DFT results

| Crystal | Space group | Case | Method | Result |
|---|---|---|---|---|
| F-43m ZnSe(111)A on P21/m PbTi3O7(001) | - | - | r2SCAN+rVV10 | W$_{sep}$ 0.82 J/m²; shortest interatomic distance across the interface 1.99 Å; interfacial dipole shift -0.35 eV |
| Ba$_2$Pd | Pnma | - | r²SCAN | Drude plasma energy ħΩ_p 2.12 eV; root-mean-square Fermi velocity 2.85 ×10⁵ m/s; resistivity–mean free path product (ρλ) 34.4 ×10⁻¹⁶ Ω m²; minimum plasma energy ħω_p 1.48 eV; largest principal plasma frequency 2.54 eV; ρλ along the most favorable axis 26.5 ×10⁻¹⁶ Ω m² |
| C$_{24}$H$_{20}$Br$_2$N$_2$O$_4$ | P-1 | - | r2SCAN+rVV10 | elastic stiffness constant C$_{11}$ 21.8 GPa; elastic stiffness constant C$_{12}$ 6.1 GPa; elastic stiffness constant C$_{13}$ 9.1 GPa; elastic stiffness constant C$_{22}$ 21.2 GPa; elastic stiffness constant C$_{23}$ 7.3 GPa; elastic stiffness constant C$_{33}$ 16.5 GPa |
| La2Pd2O5 | P42/m | +4.5% shear strain between [001] and [110] | r²SCAN | minimum optical phonon frequency ω$_{min}$ at the Γ point (imaginary modes negative) 93.64 cm-1; average ε$_∞$ 6.571; direction-averaged n(0) 2.563 |
| Mn6RhPt | P4/mmm | - | r²SCAN | Mn 3d PDOS at E$_F$ (states/eV/Mn atom) 0.34; Rh 4d PDOS at E$_F$ (states/eV/Rh atom) 0.15; Pt 5d PDOS at E$_F$ (states/eV/Pt atom) 0.085 |
| Ta$_2$Mo$_4$C$_3$ | C2/m | (001) plane strained biaxially by -0.8% | r²SCAN | maximum distance from C to its first-shell neighbors 2.160 Å; strain along the (001) plane normal 0.668 % |
| Mg$_5$PdZn$_2$ | I4/mcm | - | r²SCAN | mean imaginary part of the interband dielectric function from 800 to 2500 nm 72 |
| Cu2SiS3 | Cmc21 | electrons | r2SCAN + SOC | maximum power factor divided by relaxation time at room temperature 13 ×10¹⁰ W/(m K² s); maximum power factor divided by relaxation time at 600 K 32 ×10¹⁰ W/(m K² s); maximum power factor divided by relaxation time at 900 K 47 ×10¹⁰ W/(m K² s) |